Computed values

When ordered In₀.₂₅Al₀.₇₅Sb (space group #215) is calculated with r2SCAN+SOC (remark: The undoped crystal's own electrons and holes change the coefficient by 10 μV/K or more up to 10¹⁸ per cm³ at 900 K, and the second set's often at heavier doping and lower temperature too. Those values hang on the gap, and on giving electrons and holes the same relaxation time. r2SCAN usually makes a gap too narrow. HSE06 gives these bands a gap of 1.27 eV), the intrinsic σ/τ at 600 K is 0.00024 ×10¹⁸ per Ω m s and the intrinsic σ/τ at 900 K is 0.012 ×10¹⁸ per Ω m s.
When Zr4Co2In4Sn (space group P2/m) is calculated with DFT-r2SCAN, the atomic volume is 20.3 A^3/atom.